Q: What does r2SCAN with HSE06 band edges give for La on Sr's site in SrCuSbOSe2 (space group P21/m)?
A: The zero phonon line (hole capture at charge -1) is 1.17 eV, the relaxation energy (hole capture at charge -1) is 0.44 eV, the mean phonon energy (hole capture at charge -1) is 20 meV, the lower bound on the Huang Rhys factor (hole capture at charge -1) is 22.6, the classical barrier to nonradiative capture (hole capture at charge -1) is 0.30 eV and the emission peak if radiative (hole capture at charge -1) is 0.72 eV.